Calculated properties

[DFT (r2SCAN)] Pd3Ag2Sn (Cmmm): Re εr at 633 nm wavelength = -6.1, ε″(633 nm) = 15
[DFT (r2SCAN)] BaZnSn4 (Cmcm): volume per atom = 29.8 Å³ per atom
[r2SCAN+rVV10] TlDySiS4 (P21/m): heat of formation = -1.36 eV atom⁻¹
[r2SCAN+rVV10] Li2ThSnCl8 (P-1): volume per atom = 27.4 Å³ per atom
[DFT (r2SCAN)] WFe2B4 (Immm): g(EF) = 0.30 per eV per atom
[hybrid DFT (HSE06)] 4H-SiC (P63mc), interstitial C (remark: another spin is within 0.1 eV): total magnetisation (charge state 0) = 2 Bohr magnetons
[DFT (PBEsol)] Sr2PdPtP2 (Pc): DOS within ~0.4 eV of EF = 0.426 states/eV per atom, G_VRH = 41.78 GPa, Young's modulus E in the Hill approximation = 108.9 GPa, Poisson's ratio (Voigt–Reuss–Hill average) = 0.303, aggregate compressional wave velocity VP = 4.558 km/s, transverse acoustic velocity vT in polycrystalline form = 2.423 km/s
[r2SCAN + spin-orbit coupling] CuSnIrS4 (Imma), p-type transport (remark: The undoped crystal's own electrons and holes change the coefficient by 10 μV/K or more up to 10¹⁹ per cm³ at 900 K, and the second set's often at heavier doping and lower temperature too. Those values hang on the gap, and on giving electrons and holes the same relaxation time. r2SCAN usually makes a gap too narrow. HSE06 gives these bands a gap of 1.54 eV): thermopower S with 1e+18 carriers/cm³ at 600 K = 674 μV/K, thermopower S with 1e+19 carriers/cm³ at 600 K = 477 μV/K, thermopower S with 1e+20 carriers/cm³ at 600 K = 281 μV/K, thermopower S with 1e+21 carriers/cm³ at 600 K = 106 μV/K
[DFT (r2SCAN)] SrFeGa4 (Pmma): plasma energy ħω_p = 2.64 eV, Fermi-surface rms average of vF = 3.70 ×10⁵ m/s, ρλ = 29.5 ×10⁻¹⁶ Ω m², lowest free-carrier plasma energy = 1.79 eV, maximum plasma frequency = 3.03 eV, resistivity × MFP along the best axis = 22.8 ×10⁻¹⁶ Ω m²
[DFT (r2SCAN)] La2VIr4Si3 (P-4m2): magnitude of CQ(V) = 1.15 MHz, maximum vanadium nuclear quadrupole resonance (NQR) frequency = 0.239 MHz
[r2SCAN+D3(BJ)] MgSiO3 (magnesium metasilicate) (P21/m): lowest optical-branch frequency at the BZ center (negative for an imaginary mode) = 110.2 cm⁻¹
[DFT (r2SCAN)] CaY2Cu4Ga2 (C2/m): imaginary dielectric function ε2 (interband only) at 3 eV = 5.4, imaginary dielectric function ε2 (interband only) at 5 eV = 6.8
[hybrid DFT (HSE06)] K6Co2O5 (P42/mnm): calculated minimum direct energy gap = 2.84 eV
[DFT (r2SCAN)] Mg3TeSe2 (Cc) (remark: signs depend on the cell's orientation): second harmonic generation (SHG) coefficient d33 = -6.11 pm/V, second harmonic generation (SHG) coefficient d11 = 4.14 pm/V, second harmonic generation (SHG) coefficient d12 = -4.12 pm/V, second harmonic generation (SHG) coefficient d32 = 2.96 pm/V, second harmonic generation (SHG) coefficient d31 = 2.90 pm/V, second harmonic generation (SHG) coefficient d13 = -0.02 pm/V
[DFT (r2SCAN)] ZrTi2In (P4/mmm): σ_abs/V for a small spherical nanoparticle in water at λ = 400–700 nm = 14 μm²/μm³, σ_abs/V for a small spherical nanoparticle in water at λ = 700–1350 nm = 5.1 μm²/μm³
[hybrid DFT (HSE06)] Ba3(AsO4)2 (R-3m), (0001) surface, ending in Ba over 3 O, from the bulk band edges: surface electron affinity = -0.62 eV